We ran r2SCAN+rVV10 on the thallium indium chloride TlInCl$_2$ (P2$_1$/m) and found that its unit cell volume is 231.4 Å³ and its number of formula units Z is 2. We ran r2SCAN+rVV10 on As$_2$Cl$_9$Cs$_3$ (P$\bar{3}$m1) and found that its unit cell volume (14 atoms) is 412.9 Å³. We ran vdW-DF3-opt2 on CdSe (P42/mnm) and found that its unit cell volume is 240.3 Å³ and its number of formula units Z is 4. We ran r2SCAN+rVV10 on Rb2Se3 (Cmc21) and found that its unit cell volume is 662.8 Å³ and its number of formula units Z is 4. When Ge5C3 (P-43m) is calculated with DFT (PBEsol), the unit cell volume (Z = 1) is 114.4 Å³. We ran DFT (PBEsol) on bronze-phase O$_2$Ti and found that its unit cell volume (24 atoms) is 284.3 Å³. We ran DFT (r2SCAN) on SSe$_2$Y$_2$ (P$\bar{1}$) and found that its unit cell volume (10 atoms) is 279.0 Å³. We ran DFT (PBEsol) on Mg$_2$Na$_2$O$_7$Si$_2$ (P$\bar{3}$1m) and found that its unit cell volume (Z = 1) is 139.7 Å³.